{"formula": "TlFeCl3", "sg": "C2/m", "xc": "r2SCAN+U+rVV10 shifted to the HSE06 gap", "refractive index at 589 nm (at 34° from a)": 1.91, "refractive index at 589 nm (along b)": 1.95, "refractive index at 589 nm (at 33° from c)": 1.96}